1. TaTiCo4Al2 (P4/mmm, tetragonal), 1 + 1 superlattice: DFT (LDA) (remark: doubtful) largest spin moment on one atom 0.000 μB
2. HfCr2Ni9 (I4/mmm, tetragonal): DFT (PBE) largest spin moment on one atom 1.750 μB
3. InVP2Cl2 (Pm, monoclinic): DFT (LDA) largest spin moment on one atom 1.625 μB
4. GdCdBi2 (P6/mmm, hexagonal): PBE+U largest spin moment on one atom 6.960 μB